Computed values

With r²SCAN+rVV10, we obtain for C12H16MgO8 in P21/c an isochoric heat capacity (50 K) of 67 J/(mol K), an isochoric heat capacity (100 K) of 155 J/(mol K), an isochoric heat capacity (200 K) of 270 J/(mol K), an isochoric heat capacity (298 K) of 359 J/(mol K), an isochoric heat capacity (600 K) of 574 J/(mol K) and an isochoric heat capacity (1000 K) of 718 J/(mol K).